Calculated properties

film of RbLaO2(0001) on CaZnF4(112) by r2SCAN+rVV10 → work of separation 0.23 J m⁻², minimum interfacial distance 2.90 Å, dipole-induced potential shift at the interface -0.80 eV
rutile VO2 in P42/mnm, -1.5% uniaxial strain along [110] by PBEsol → net magnetization 0.33 μB per atom